We ran DFT (r2SCAN) on As2 Sc6 Se3 Te1 (C2/m) and found that its E above hull is 37 meV/atom, its cohesive energy of the solid is 4.99 eV/atom, its DOS at the Fermi level is 0.42 per eV per atom, its bare linear specific-heat coefficient γ_b is 11.9 mJ/(mol K²), its volumetric mass density is 5.08 g cm⁻³ and its formation energy E_f calculated with spin–orbit coupling (SOC) is -1.678 eV/atom.
We ran DFT (r2SCAN) on Au1 Mn3 N1 (Pm-3m) and found that its vibrational entropy at 50 K is 11.0 J/(mol K), its vibrational entropy at 100 K is 40.5 J/(mol K), its vibrational entropy at 200 K is 94.5 J/(mol K), its vibrational entropy at 298 K is 135.0 J/(mol K), its vibrational entropy at 600 K is 215.0 J/(mol K) and its vibrational entropy at 1000 K is 277.0 J/(mol K).